Computed values

r2SCAN+rVV10 gives GdPuBr₆ [C2, #5] an E_vac − E_CBM (monolayer) of 5.02 eV, a monolayer total magnetic moment of 2 μB per formula unit, a single-layer thickness (outermost atoms, center to center) of 3.23 Å, a stacking period per layer in the parent crystal of 6.30 Å and a closest interlayer contact distance of 3.91 Å.